Computed values

crystal & symmetry & functional & remark & result \\
\hline
Fe$_3$Ni & P4/mmm & GGA-PBEsol & - & total magnetic moment 8.26 μB per formula unit \\
Na$_6$MnCl$_8$ & Fm-3m & PBE+U & other calculations of this phase find no net moment & magnetic moment per formula unit 5.00 μB \\
MnFe$_8$ & R-3 & r2SCAN meta-GGA & the magnetic order is undecided & net moment 24.8 μB/formula unit \\
MnFe$_3$PtNi & Pm & DFT-LDA & another spin order may be lower & total magnetic moment per formula unit 8.09 μB \\
Fe$_2$CoNi$_9$ & P4/mmm & r2SCAN meta-GGA & - & total spin moment per formula unit 14.57 μB \\
corundum-type V$_2$O$_3$ & - & mBEEF & other calculations of this phase find no net moment & net moment per formula unit 4.0 μB \\
Cs$_2$LiInBi$_2$ & Ibam & r²SCAN+rVV10 & - & total spin moment per formula unit 0.00 μB \\
Mg4TeSe3 & Pmn21 & r²SCAN+rVV10 & - & net magnetic moment 0.00 μB per formula unit \\
Fe$_4$Co$_5$ & I4/mmm & r²SCAN+rVV10 & - & net moment per formula unit 20.85 μB \\
CrCo$_2$Pd$_9$ & P4/mmm & r2SCAN meta-GGA & - & total magnetic moment 0.00 μB per formula unit \\
Ni9Si2As & Cmmm & r2SCAN meta-GGA & - & magnetic moment per formula unit 0.00 μB \\
NbV$_3$O$_8$ & Cm & HSE06 hybrid DFT & - & total spin moment 0.00 μB/formula unit \\
SiClF$_3$ & R3m & r²SCAN+D4 & - & net moment per formula unit 0.00 μB \\
YRhCoP$_2$ & I-4m2 & DFT-LDA & not the ground state & total spin moment 0.00 μB/formula unit \\
La$_2$Ru$_2$Al & P2$_1$/c & r2SCAN meta-GGA & - & total spin moment per formula unit 0.00 μB \\
ZrMn$_4$P$_2$ & P4$_2$/mnm & GGA-PBE & - & net magnetic moment 0.00 μB per formula unit \\
Pr$_{12}$AlGe$_8$Si$_3$ & Amm2 & r2SCAN meta-GGA & 4f moments left out & magnetic moment per formula unit 0.00 μB \\
Rb$_2$LiScI$_6$ & I4/m & r²SCAN+rVV10 & - & magnetic moment 0.00 μB per formula unit \\
ScZr2Co & Pnma & r2SCAN meta-GGA & - & net magnetic moment 0.00 μB/formula unit \\
Sr2FeVO6 & P4/mmm & GGA-PBEsol & other calculations of this phase find no net moment & total magnetic moment 3.00 μB per formula unit \\
SrEu(CN$_2$)Br$_2$ & Cm & r2SCAN meta-GGA & - & net moment per formula unit 7.0 μB \\
Ta$_2$Cr$_3$Fe & R-3m & GGA-PBEsol & - & net moment 1.59 μB/formula unit \\
Au3In2Sn4 & Imm2 & r2SCAN meta-GGA & - & net moment 0.00 μB/formula unit \\
YCuIn$_2$ & Cmcm & r²SCAN+rVV10 & - & net magnetic moment 0.00 μB/formula unit \\